Calculated properties

Se<sub>2</sub>Si (space group P6<sub>3</sub>22, No. 182) by DFT-PBEsol -> lowest q = 0 optical phonon frequency ν<sub>opt</sub> (minus sign if imaginary) -136.0 cm^-1
wurtzite-derived N<sub>2</sub>SiZn, +1% (001) biaxial strain by r2SCAN+D3(BJ) -> lowest q = 0 optical phonon frequency ν<sub>opt</sub> (minus sign if imaginary) 144.2 cm^-1, average electronic part of the relative permittivity 4.796, long-wavelength refractive index n<sub>∞</sub> averaged over polarisation directions 2.190; vs measured: N2SiZn (Pna21): refractive index 2.179 (film, at 676.4 nm, in the basal plane, TE min guided mode, assumed to be n_x)
Ni2Ge (space group P63/mmc), +2% biaxial strain in the (0001) plane, other dimensions held by PET-OMat-S (machine-learned potential) -> lowest q = 0 optical phonon frequency ν<sub>opt</sub> (minus sign if imaginary) 73.65 cm^-1
AgCu5 (space group P4/mmm), at 20 GPa by DFT-HSE06 -> lowest q = 0 optical phonon frequency ν<sub>opt</sub> (minus sign if imaginary) 92.69 cm^-1